Computed values

## ZnSe (space group #216), temperature: 300, grain: 20
Boltzmann equation in PET-MAD, on a structure that the potential relaxed and DFT didn't results
orientationally averaged lattice thermal conductivity κ_lat with grain-boundary scattering (d = 20 nm, T = 300 K, ML potential, BTE): 4.48 W/(m K)